Calculated properties

F1 O1 Pu1 (P4/nmm, No. 129); r2SCAN meta-GGA; electron eff. mass (ab plane) 5.4 m_0